Calculated properties

DFT-r2SCAN run on InCu6 in P4/mmm, tetragonal finished: unit cell volume = 1050 Å³, number of formula units Z = 11
r2SCANh run on Ac4PoTe5 in Pmc21 finished: volume of the unit cell (20 atoms) = 769.2 Å³
DFT-PBE run on GaP finished: unit cell volume (8 atoms) = 166.9 Å³
mBEEF run on Cu2TiF8 in P-3m1, trigonal finished: volume of the unit cell = 133.2 Å³, number of atoms in the cell = 11
DFT-PBEsol run on Sn2RbNaI6 in P4/mmm, tetragonal finished: unit cell volume (10 atoms) = 461.0 Å³
PET-OMat-S (machine-learned potential) run on NiZnAl in Imma finished: volume of the conventional unit cell (Z = 4) = 181.0 Å³, volume per atom = 15.08 Å³
DFT-r2SCAN run on InGa4Sb5 in Imm2 finished: conventional cell volume = 600.2 Å³, number of formula units Z = 2
DFT-PBEsol run on NiPdGe in P63/mmc, hexagonal finished: volume of the conventional unit cell (6 atoms) = 79.45 Å³, volume per atom = 13.24 Å³